Ag3Mg2 [Fdd2] by r2SCAN (remark: metallic, and in good metals electrons carry most of the heat) => B/G 2.45, P-wave velocity V_P 4.10 km/s, shear wave velocity 2.11 km/s, average sound velocity 2.36 km/s, Debye temperature (Θ_D) 269 K, minimum lattice thermal conductivity κ_min 0.68 W/(m·K)
C5H7N3OS2 [P-1] by r2SCAN+rVV10 => single-crystal elastic constant C24 2.8 GPa, single-crystal elastic constant C25 3.7 GPa, single-crystal elastic constant C26 2.2 GPa, single-crystal elastic constant C34 11.0 GPa, single-crystal elastic constant C35 -4.6 GPa, single-crystal elastic constant C36 4.5 GPa
P63/mmc WS2(0001) on R-3m SrNiF6(11-20) by r2SCAN+rVV10 with HSE06 band edges => valence-band edge of the film above that of the substrate 3.11 eV, conduction-band edge of the film above that of the substrate 0.782 eV
MoTl2RbBr8 [P2/m] by r2SCAN+U+rVV10 => ΔE_f -0.9 eV/atom
gamma-TiAl [P4/mmm], +2.4% shear strain between [001] and [110] by SCAN => density of states N(E) averaged over approximately E_F ± 0.2 eV 0.780 states/eV per atom, Fermi-surface average of v_F 4.094 10⁵ m/s, strain energy E_s 3.749 meV/atom, shear stress σ_s 3.162 GPa
YCm4N5 [I4/m] by r2SCAN => atomic volume 16 Å³ per atom
Pt2Ir3Rh2 [Cmmm] by r2SCAN => ΔE_f 0.0 eV/atom
WTaSe4 [Pm] by r2SCAN+rVV10 => absolute value of the spin moment μ_S at the W site (SOC included) 0.18 μB